monoclinic SnRu6Ta5 (#10), 119Sn nuclear gamma resonance (NGR) spectrum / DFT-r2SCAN / tin isomer shift referenced to SnO2 or CaSnO3: 1.21 mm/s / QS(Sn): -0.23 mm/s / electric field gradient V_zz at Sn: 2.76 ×10²¹ V/m² / tin electric field gradient (EFG) asymmetry parameter: 0.20
(010)-oriented monoclinic Zn2Ni4Y2La surface (#12), slab thickness = 8.2 Å / HSEsol / work function φ: 3.37 eV
(11-20)-oriented rhombohedral TlLuS2 surface (#166), slab thickness = 7.7 Å / DFT-HSE06 / average nearest-neighbor distance: 2.709 Å / slab thickness between the outermost nuclei: 6.038 Å / smallest interatomic separation: 2.534 Å
orthorhombic Ga2CrHf (#62) / DFT-HSE06 / calculated band gap: 0.00 eV
P-4m2 AlGaAs2(100) [zincblende (110)] on F-43m GaP(110) / r2SCAN+rVV10 with dielectric-dependent hybrid r2SCAN band edges (remark: not checked against measurements) / valence band offset E_v(AlGaAs2) − E_v(GaP): 0.28 eV / conduction band offset E_c(AlGaAs2) − E_c(GaP): -0.17 eV
hexagonal MoSe2(0001) on cubic BeSe(110) / r2SCAN+rVV10 with HSE06 band edges / valence band offset E_v(MoSe2) − E_v(BeSe): 1.10 eV / conduction band offset E_c(MoSe2) − E_c(BeSe): -0.836 eV
Cu2ZnSnS4 (Pmn21) / DFT-HSE06 / calculated E_g (direct): 1.34 eV / ρ_calc: 4.51 g/cm^3 / ΔE vs. competing phases: 7 meV/atom [experimental value: Cu2ZnSnS4 (tetragonal, I-4): density 4.6 g/cm³]
orthorhombic tridymite (SiO2) (C2221), +0.8% uniaxial strain along [100] / HSE06+BSE / binding energy of the first direct exciton: 1.341 eV / 589 nm refractive index with excitonic contributions included: 1.523 [experimental value: unstrained SiO2 (quartz): refractive index 1.544 (at 589 nm, uniaxial crystal); unstrained SiO2 (α-quartz, P3121): exciton binding energy 0.6 eV (single crystal, approximate, absorption edge minus first exciton peak)]
HfTi3Sb2As2 (P3m1) / DFT-r2SCAN / electric field gradient V_zz at Hf: -4.68 ×10²¹ V/m² / hafnium electric field gradient (EFG) asymmetry parameter: 0.00 / Hf quadrupolar coupling magnitude: 381 MHz / maximum hafnium nuclear quadrupole resonance (NQR) frequency: 81.6 MHz
monoclinic Cr3Co2KS8 (#12) / DFT-r2SCAN / electron effective mass m_e* along the b direction: 1.7 m_e / effective mass of electrons at an angle of 18° to [10−1]: 6.0 m_e / effective mass of electrons at an angle of 23° to [101]: 13 m_e
CsDyCdSe3 (Cmcm) / r2SCAN+rVV10 / second-order elastic constant C44: 11.1 GPa / second-order elastic constant C55: 24.1 GPa / second-order elastic constant C66: 16.2 GPa
triclinic C13H12O2 (#2) / r2SCAN+rVV10 / second-order elastic constant C24: 0.2 GPa / second-order elastic constant C25: -0.8 GPa / second-order elastic constant C26: -1.3 GPa / second-order elastic constant C34: 1.2 GPa / second-order elastic constant C35: 5.3 GPa / second-order elastic constant C36: 0.2 GPa